According to r²SCAN, Y₂AuZn (P4/mmm, No. 123) has a bulk modulus B of 78 GPa.
According to r²SCAN, Ca2CuIn3 (Cm) has a bulk modulus B of 50 GPa.
According to r²SCAN, KNa₂NiO₂ (P2₁/c, No. 14) has a bulk modulus B of 42 GPa.
According to r2SCAN+rVV10, MgCdTe₂ (P4̄m2, No. 115) has a bulk modulus B of 40 GPa.